DFT results

Within PBEsol, Ga2Mn2SiY2 in No. 12 is found to have a cell volume (Z = 2) of 249.8 Å³ and a volume per atom of 17.84 Å³.
cubic rubidium hexaiodotellurate was studied in vdW-DF-cx, where its volume of the unit cell (36 atoms) equals 1552 Å³.
Within PBEsol, B2BaGa2Se7 in No. 155 is found to have a unit cell volume (hexagonal axes, Z = 3) of 1154 Å³.
barium monoxide in No. 186 was studied in vdW-DF3-opt1, where its volume of the unit cell (8 atoms) equals 192.2 Å³.
CoCrCuF6 in No. 102 was studied in PBE+U, where its conventional cell volume equals 223.0 Å³ and its number of formula units Z equals 2.
Within rSCAN, CuHfInNi in No. 216 is found to have a cell volume V (16 atoms) of 247.9 Å³ and a volume per atom of 15.49 Å³.
Within PET-OMat-S (machine-learned potential), copper diselenide in No. 58 is found to have a unit cell volume of 119.2 Å³ and a number of formula units Z of 2.
Within r²SCAN, AsBSi8 in No. 1 is found to have a conventional cell volume of 185.1 Å³, a number of formula units Z of 1 and a volume per atom of 18.51 Å³.
InAsO4 in Cmmm was studied in MACE-MPA-0 (machine-learned potential), where its volume of the unit cell (Z = 2) equals 138.4 Å³.
Within r²SCAN, BaGa3Ir2 in No. 63 is found to have a volume of the conventional unit cell of 469.2 Å³ and a number of formula units Z of 4.
CNNb2Ti2 in No. 6 was studied in PBEsol (remark: doubtful: it relaxed to a cell whose proportions differ from the given one's by over 8%), where its unit cell volume (6 atoms) equals 77.83 Å³.
Ti2Ta2Co3RuAl8 in Fmm2 was studied in PET-OMat-S (machine-learned potential), where its unit cell volume (64 atoms) equals 958.5 Å³.